According to DFT (r2SCAN), Na₂Si₂O₅ in Pbcn has a phonon free energy at 50 K of 85 meV/atom, a phonon free energy at 100 K of 84 meV/atom, a phonon free energy at 200 K of 75 meV/atom, a phonon free energy at 298 K of 60 meV/atom, a phonon free energy at 600 K of -18 meV/atom and a phonon free energy at 1000 K of -174 meV/atom. At the r2SCAN+rVV10 level, CuInTeS in I2₁2₁2₁ shows a phonon free energy at 50 K of 27 meV/atom, a phonon free energy at 100 K of 21 meV/atom, a phonon free energy at 200 K of -3 meV/atom, a phonon free energy at 298 K of -38 meV/atom, a phonon free energy at 600 K of -188 meV/atom and a phonon free energy at 1000 K of -446 meV/atom. At the DFT (r2SCAN) level, Sr₂Pd₃O₈ in R3̄m shows a phonon free energy at 50 K of 67 meV/atom, a phonon free energy at 100 K of 66 meV/atom, a phonon free energy at 200 K of 58 meV/atom, a phonon free energy at 298 K of 42 meV/atom, a phonon free energy at 600 K of -41 meV/atom and a phonon free energy at 1000 K of -207 meV/atom. At the DFT (r2SCAN) level, YAg₃P₂S₈ in C2/c shows a phonon free energy at 50 K of 40 meV/atom, a phonon free energy at 100 K of 36 meV/atom, a phonon free energy at 200 K of 16 meV/atom, a phonon free energy at 298 K of -13 meV/atom, a phonon free energy at 600 K of -142 meV/atom and a phonon free energy at 1000 K of -372 meV/atom. According to r2SCAN+rVV10, AgInGeSe₄ in I4̄ has a phonon free energy at 50 K of 25 meV/atom, a phonon free energy at 100 K of 18 meV/atom, a phonon free energy at 200 K of -8 meV/atom, a phonon free energy at 298 K of -45 meV/atom, a phonon free energy at 600 K of -202 meV/atom and a phonon free energy at 1000 K of -469 meV/atom. At the r2SCAN+rVV10 level, TlGdSe₂ in R3̄m shows a phonon free energy at 50 K of 17 meV/atom, a phonon free energy at 200 K of -23 meV/atom, a phonon free energy at 298 K of -66 meV/atom, a phonon free energy at 600 K of -243 meV/atom and a phonon free energy at 1000 K of -537 meV/atom. At the DFT (r2SCAN) level, hexagonal LiZnSb in P6₃mc shows a phonon free energy at 50 K of 27 meV/atom, a phonon free energy at 100 K of 23 meV/atom, a phonon free energy at 200 K of 2 meV/atom, a phonon free energy at 298 K of -31 meV/atom, a phonon free energy at 600 K of -174 meV/atom and a phonon free energy at 1000 K of -422 meV/atom. At the DFT (r2SCAN) level, fcc Ca in Fm-3m shows a phonon free energy at 50 K of 20 meV/atom, a phonon free energy at 100 K of 15 meV/atom, a phonon free energy at 200 K of -11 meV/atom, a phonon free energy at 298 K of -49 meV/atom, a phonon free energy at 600 K of -208 meV/atom and a phonon free energy at 1000 K of -480 meV/atom. At the DFT (r2SCAN) level, BaGe₇P₁₂ in R3̄ shows a phonon free energy at 50 K of 45 meV/atom, a phonon free energy at 100 K of 42 meV/atom, a phonon free energy at 200 K of 28 meV/atom, a phonon free energy at 298 K of 4 meV/atom, a phonon free energy at 600 K of -108 meV/atom and a phonon free energy at 1000 K of -316 meV/atom. At the r2SCAN+U level, La₂CoGeO₆ in P2₁/c shows a phonon free energy at 50 K of 59 meV/atom, a phonon free energy at 100 K of 57 meV/atom, a phonon free energy at 200 K of 47 meV/atom, a phonon free energy at 298 K of 29 meV/atom, a phonon free energy at 600 K of -65 meV/atom and a phonon free energy at 1000 K of -245 meV/atom. At the r2SCAN+U level, C₈H₈N₂Na₂O₁₄U in P1̄ shows a phonon free energy at 50 K of 155 meV/atom, a phonon free energy at 100 K of 154 meV/atom, a phonon free energy at 200 K of 146 meV/atom, a phonon free energy at 298 K of 133 meV/atom, a phonon free energy at 600 K of 66 meV/atom and a phonon free energy at 1000 K of -68 meV/atom. At the DFT (r2SCAN) level, RbBrO₄ in Pnma shows a phonon free energy at 50 K of 62 meV/atom, a phonon free energy at 100 K of 56 meV/atom, a phonon free energy at 200 K of 37 meV/atom, a phonon free energy at 298 K of 9 meV/atom, a phonon free energy at 600 K of -111 meV/atom and a phonon free energy at 1000 K of -325 meV/atom. According to DFT (r2SCAN), Ca₆Sn₂NF in Fm3̄m has a phonon free energy at 50 K of 34 meV/atom, a phonon free energy at 100 K of 30 meV/atom, a phonon free energy at 200 K of 12 meV/atom, a phonon free energy at 298 K of -17 meV/atom, a phonon free energy at 600 K of -147 meV/atom and a phonon free energy at 1000 K of -379 meV/atom. At the r2SCAN+U level, In2CrVO6 in R3 shows a phonon free energy at 50 K of 66 meV/atom, a phonon free energy at 100 K of 65 meV/atom, a phonon free energy at 200 K of 58 meV/atom, a phonon free energy at 298 K of 43 meV/atom, a phonon free energy at 600 K of -39 meV/atom and a phonon free energy at 1000 K of -204 meV/atom. According to DFT (r2SCAN), BaBiO(BO3) in C2/m has a phonon free energy at 50 K of 74 meV/atom, a phonon free energy at 100 K of 71 meV/atom, a phonon free energy at 200 K of 56 meV/atom, a phonon free energy at 298 K of 34 meV/atom, a phonon free energy at 600 K of -67 meV/atom and a phonon free energy at 1000 K of -255 meV/atom. According to DFT (r2SCAN), Rb in Im-3m (remark: At 298 K the displacement of Rb is too large for harmonic theory to hold) has a phonon free energy at 50 K of -2 meV/atom, a phonon free energy at 100 K of -23 meV/atom, a phonon free energy at 200 K of -82 meV/atom, a phonon free energy at 298 K of -153 meV/atom, a phonon free energy at 600 K of -416 meV/atom and a phonon free energy at 1000 K of -826 meV/atom.